Te7O12F4 [P1] by r²SCAN+rVV10 → unit cell volume (23 atoms) 342.9 Å³
Ge3Se7 [#5] by r²SCAN+rVV10 → conventional cell volume 2198 Å³, number of atoms in the cell 80, volume per atom 27.47 Å³
SrMgBi [I4/mmm] by PET-OMat-S (machine-learned potential) → unit cell volume 381.2 Å³, number of atoms in the cell 12
ScGa3InN5 [Imm2] by hybrid DFT (HSE06) → volume of the conventional unit cell 208.8 Å³, number of formula units Z 2, volume per atom 10.44 Å³
MnS2 [#205] by DFT (r2SCAN) → conventional cell volume 168.8 Å³, number of atoms in the cell 12
NaLiAl2O4 [C2221] by SevenNet-0 (machine-learned potential) → unit cell volume 382.1 Å³, number of formula units Z 4, volume per atom 11.94 Å³
paraelectric SbSI by DFT (PBE) → conventional cell volume 407.9 Å³, number of formula units Z 4
Ba3Ir2Ga [#194] by DFT (r2SCAN) → unit cell volume (12 atoms) 369.6 Å³, volume per atom 30.80 Å³
Zn3HgS3Se [#38] by DFT (r2SCAN) → unit-cell volume 349.5 Å³, number of formula units Z 2
Mg2MnN2 [#12] by r²SCAN+rVV10 → conventional cell volume (Z = 4) 233.8 Å³
Hf2CuSn [P4/mmm] by optPBE-vdW → unit-cell volume 78.06 Å³, number of formula units Z 1
CrAu6Zn2 [#2] by DFT (r2SCAN) → unit cell volume 297.7 Å³, number of formula units Z 2, volume per atom 16.54 Å³